When BaHg₂ (Imma) is calculated with r2SCAN+rVV10, the total magnetic moment is 0.00 μB/formula unit.